DFT results

double perovskite Ba2EuNbO6 in Fm-3m, cubic
functional: DFT-r2SCAN
barium electric field gradient (V_zz): -0.43 ×10²¹ V/m²
asymmetry parameter η of the Ba EFG tensor: 0.00
abs(C_Q) for Ba: 2.45 MHz
highest nuclear quadrupole resonance frequency of barium: 1.22 MHz
niobium electric field gradient (V_zz): -0.55 ×10²¹ V/m²
asymmetry parameter η of the Nb EFG tensor: 0.00